First-principles data

Q: What does DFT (r2SCAN) give for TiNbVSn [F-43m]?
A: The wavelength (dip in reflectance) is 620 nm and the reflectance (dip in reflectance) is 49 %.